First-principles data

We ran DFT (r2SCAN) on a (01-15)-oriented ordered Mg0.5Zn0.5TiO3 surface [R3] and found that its surface energy γ is 1.23 J/m2. We ran DFT (r2SCAN) on a (01-14)-oriented Hf5As4 surface [P-3m1] and found that its surface energy γ is 1.20 J/m2.